Simulation summary

CdAlSbTe (space group Pca21) by DFT-HSE06 => net moment per formula unit 0.00 μB
NbMnF7 (space group P2_1/m) by DFT-r2SCAN (remark: another spin order may be lower) => net moment per formula unit 5.00 μB